Calculated properties

Formula, Symmetry, Functional, Volume of the conventional unit cell (hexagonal axes) [Å³], Number of atoms in the cell, Volume per atom [Å³]
Sm3Tb5N8, "R-3m, no. 166", r²SCAN, 738.7, 48, 15.39